Calculated properties

DFT (r2SCAN) run on Ca2FeIr2 (space group Immm) finished: mean Bader charge (Ca) = 1.35 e, mean Bader charge (Fe) = 0.17 e, mean Bader charge (Ir) = -1.44 e
r2SCAN+rVV10 run on trigonal NaAgSnBr6 (space group P312, no. 149) finished: mean Bader charge (Na) = 0.88 e, mean Bader charge (Ag) = 0.54 e, mean Bader charge (Sn) = 1.81 e, mean Bader charge (Br) = -0.54 e
DFT (r2SCAN) run on monoclinic K3PmSm2O6 (space group C2/m, no. 12) finished: mean Bader charge (K) = 0.81 e, mean Bader charge (Pm) = 2.10 e, mean Bader charge (Sm) = 2.10 e, mean Bader charge (O) = -1.45 e
DFT (r2SCAN) run on Ti2VAl (space group P4/mmm) finished: mean Bader charge (Ti) = 0.78 e, mean Bader charge (V) = -0.59 e, mean Bader charge (Al) = -0.98 e
DFT (r2SCAN) run on monoclinic Ba3AuZn3 (space group C2/m, no. 12) finished: mean Bader charge (Ba) = 1.07 e, mean Bader charge (Au) = -1.24 e, mean Bader charge (Zn) = -0.66 e
r2SCAN+rVV10 run on tetragonal BaGaSbF (space group P4/nmm, no. 129) finished: mean Bader charge (Ba) = 1.55 e, mean Bader charge (Ga) = 0.07 e, mean Bader charge (Sb) = -0.74 e, mean Bader charge (F) = -0.88 e
DFT (r2SCAN) run on tetragonal ZrNb2Mo (space group P4/mmm, no. 123) finished: mean Bader charge (Zr) = 0.72 e, mean Bader charge (Nb) = -0.03 e, mean Bader charge (Mo) = -0.66 e
r2SCAN+rVV10 run on YBi3O4Cl4 (space group Pmm2) finished: mean Bader charge (Y) = 2.24 e, mean Bader charge (Bi) = 1.94 e, mean Bader charge (O) = -1.28 e, mean Bader charge (Cl) = -0.73 e